Simulation summary

ordered PtGe₀.₅Si₀.₅ [Pmc2₁] by r²SCAN -> states at Fermi level with spin-orbit coupling 0.23 per eV per atom
CaAl2Si2-type BaMg₂As₂ by r2SCAN+rVV10 -> highest phonon frequency 306 cm-1, highest longitudinal phonon frequency at gamma 305 cm-1, mean phonon frequency 168 cm-1, Debye temperature of the mean phonon frequency 322 K, widest phonon gap 25 cm-1, zero point energy 31.2 meV/atom
Ir2Rh [Immm] by PET-OMAD-S (machine-learned potential) -> volume 13.8 Å³/atom
Ba₃Au₂Ge₄ [C2/m], neutral antisite germanium on the gold sublattice, supercell size: 27 atoms by r²SCAN -> density of states within about 0.4 eV of the Fermi level 0.431 states/eV per atom
Ba₂NF [R3m] by HSE06 -> calculated band gap 2.41 eV
BaSrAsI [R3m] by r2SCAN+rVV10 -> volume 38.2 Å³/atom
BeCN2 [I-4m2] by r²SCAN -> highest polar longitudinal frequency 2307 cm-1
Sn2Cd3Te5 [R-3m], on the lattice of Sn2Ge3Te5 by PBEsol -> density of states within about 0.2 eV of the Fermi level 0.224 states/eV per atom
CdV₂O(PO₄)₂ [Pnma] by r2SCAN+U -> net moment 0.29 μB/atom
ZnSnSeO₆ [P312] by LDA (remark: without LO-TO splitting) -> top optical phonon 656 cm-1
Cu₁₁As₃ [Amm2] by r²SCAN -> mean Bader charge (Cu) 0.12 e, mean Bader charge (As) -0.45 e
MnZnAl₂ [I4/mmm] by r²SCAN -> nearest neighbours (Al–Al) 2.70 Å, nearest neighbours (Mn–Zn) 2.70 Å